r2SCAN meta-GGA gives Ca4N2HBr in R-3m an energy above the convex hull of 7 meV per atom, an energy of cohesion of 3.99 eV atom⁻¹ and a ρ<sub>calc</sub> of 3.08 g/cm^3.
r2SCAN+rVV10 predicts that monoclinic BaSiS<sub>3</sub> in C2/c, No. 15 has an energy above the convex hull of 60 meV per atom, an energy of cohesion of 4.78 eV atom⁻¹ and a ρ<sub>calc</sub> of 2.98 g/cm^3.
r2SCAN+rVV10 gives rhombohedral Tl<sub>3</sub>La<sub>3</sub>HfSe<sub>8</sub> in R-3m, No. 166 an energy above the convex hull of 48 meV per atom, an energy of cohesion of 4.80 eV atom⁻¹, a ρ<sub>calc</sub> of 6.32 g/cm^3 and a formation energy with SOC of -1.563 eV atom⁻¹.
r2SCAN+U gives trigonal Mn<sub>4</sub>Nb<sub>2</sub>O<sub>9</sub> in P-3c1, No. 165 an energy above the convex hull of 0.0 meV per atom and a ρ<sub>calc</sub> of 5.20 g/cm^3. Experiment gives Mn4Nb2O9 (P-3c1) a density of 5.19 g/cm³ (298 K, X-ray density).
r2SCAN+U gives CoF2 in P42/mnm an energy above the convex hull of 0.0 meV per atom and a ρ<sub>calc</sub> of 4.59 g/cm^3. Experimentally, CoF2 (P42/mnm) has a density of 4.46 g/cm³ (298 K).
r2SCAN meta-GGA predicts that CuAlCl4 in P-42c has an energy above the convex hull of 0.0 meV per atom, an energy of cohesion of 3.51 eV atom⁻¹ and a ρ<sub>calc</sub> of 2.61 g/cm^3.
r2SCAN+rVV10 predicts that monoclinic Tl<sub>2</sub>Hg<sub>2</sub>PdBr<sub>8</sub> in C2/m, No. 12 has an energy above the convex hull of 0.0 meV per atom, an energy of cohesion of 2.39 eV atom⁻¹, a ρ<sub>calc</sub> of 6.64 g/cm^3 and a formation energy with SOC of -0.628 eV atom⁻¹.
r2SCAN+U predicts that orthorhombic LiCd<sub>2</sub>MoF<sub>8</sub> in Cmmm, No. 65 has an energy above the convex hull of 38 meV per atom and a ρ<sub>calc</sub> of 4.81 g/cm^3.
r2SCAN+rVV10 predicts that Ca3As2 in P-3m1 has an energy above the convex hull of 22 meV per atom, an energy of cohesion of 3.91 eV atom⁻¹ and a ρ<sub>calc</sub> of 3.21 g/cm^3. Experimentally, Ca3As2 (phase not stated) has a density of 3.031 g/cm³ (298 K).
r2SCAN+U predicts that tetragonal FeSc(AsO<sub>4</sub>)<sub>2</sub> in I-4m2, No. 119 has an energy above the convex hull of 54 meV per atom and a ρ<sub>calc</sub> of 4.69 g/cm^3.
r2SCAN meta-GGA predicts that monoclinic CsZnF<sub>4</sub> in C2/c, No. 15 has an energy above the convex hull of 17 meV per atom, an energy of cohesion of 3.31 eV atom⁻¹ and a ρ<sub>calc</sub> of 4.64 g/cm^3.
r2SCAN meta-GGA predicts that monoclinic Na<sub>2</sub>CaHgF<sub>8</sub> in P2/m, No. 10 has an energy above the convex hull of 53 meV per atom, an energy of cohesion of 3.44 eV atom⁻¹, a ρ<sub>calc</sub> of 4.59 g/cm^3 and a formation energy with SOC of -2.466 eV atom⁻¹.
r2SCAN+rVV10 predicts that monoclinic C<sub>10</sub>H<sub>6</sub>CdN<sub>10</sub>O<sub>6</sub> in C2/c, No. 15 has an energy above the convex hull of 535 meV per atom, an energy of cohesion of 4.79 eV atom⁻¹ and a ρ<sub>calc</sub> of 2.15 g/cm^3.
r2SCAN meta-GGA gives hexagonal Er(ClO<sub>4</sub>)<sub>3</sub> in P6<sub>3</sub>/m, No. 176 (remark: 4f levels left out) an energy above the convex hull of 110 meV per atom and a ρ<sub>calc</sub> of 3.78 g/cm^3.
r2SCAN+rVV10 predicts that triclinic C<sub>17</sub>H<sub>12</sub>Cl<sub>2</sub>FeO in P-1, No. 2 has an energy above the convex hull of 263 meV per atom, an energy of cohesion of 5.18 eV atom⁻¹ and a ρ<sub>calc</sub> of 1.78 g/cm^3.
r2SCAN meta-GGA gives monoclinic CaNbSi<sub>2</sub>O<sub>7</sub> in C2, No. 5 an energy above the convex hull of 44 meV per atom, an energy of cohesion of 6.47 eV atom⁻¹ and a ρ<sub>calc</sub> of 3.75 g/cm^3.
r2SCAN+U gives V2O3F in Imma an energy above the convex hull of 0.0 meV per atom and a ρ<sub>calc</sub> of 4.45 g/cm^3. Experimentally, V2O3F (rutile, P42/mnm) has a density of 4.57 g/cm³ (X-ray density, X-ray cell).
r2SCAN meta-GGA gives monoclinic RbAl<sub>2</sub>F<sub>7</sub> in P2/m, No. 10 an energy above the convex hull of 42 meV per atom, an energy of cohesion of 5.11 eV atom⁻¹ and a ρ<sub>calc</sub> of 3.23 g/cm^3.
r2SCAN+rVV10 gives monoclinic CsCrP<sub>2</sub>Se<sub>3</sub>S<sub>4</sub> in C2, No. 5 an energy above the convex hull of 1 meV per atom, an energy of cohesion of 3.57 eV atom⁻¹ and a ρ<sub>calc</sub> of 3.46 g/cm^3.
r2SCAN+rVV10 gives orthorhombic Rb<sub>2</sub>AgAlSb<sub>2</sub> in Ibam, No. 72 an energy above the convex hull of 5 meV per atom, an energy of cohesion of 2.80 eV atom⁻¹, a ρ<sub>calc</sub> of 4.85 g/cm^3 and a formation energy with SOC of -0.441 eV atom⁻¹.
r2SCAN+rVV10 predicts that orthorhombic FrBaSb in Pnma, No. 62 has an energy above the convex hull of 0.0 meV per atom, a ρ<sub>calc</sub> of 5.55 g/cm^3 and a formation energy with SOC of -0.995 eV atom⁻¹.
r2SCAN meta-GGA predicts that orthorhombic Cs<sub>3</sub>(BF<sub>4</sub>)F<sub>2</sub> in Cmc2<sub>1</sub>, No. 36 has an energy above the convex hull of 55 meV per atom, an energy of cohesion of 4.39 eV atom⁻¹ and a ρ<sub>calc</sub> of 3.52 g/cm^3.
r2SCAN+rVV10 gives C5H10N3O4P in P-1 an energy above the convex hull of 126 meV per atom, an energy of cohesion of 4.63 eV atom⁻¹ and a ρ<sub>calc</sub> of 1.69 g/cm^3.
r2SCAN+rVV10 predicts that CsHg2AuCl8 in P-1 has an energy above the convex hull of 53 meV per atom, an energy of cohesion of 2.35 eV atom⁻¹, a ρ<sub>calc</sub> of 4.61 g/cm^3 and a formation energy with SOC of -0.977 eV atom⁻¹.